Calculated properties

Sc2AlGe [Fm-3m] by DFT (PBEsol) -> density 4.21 g/cm³, states at Fermi level 0.72 per eV per atom
SrMnAs2 [P21/m] by r2SCAN meta-GGA -> density 5.18 g/cm³, energy above competing phases -11 meV/atom, cohesive energy 3.63 eV/atom, states at Fermi level 0.06 per eV per atom